Computed values

Calculations on θ-TaN (P-6m2) (+2.25% uniaxial strain along [1-100]) with AM05+SOC yield a density of states within about 0.2 eV of the Fermi level of 0.026 states/eV per atom.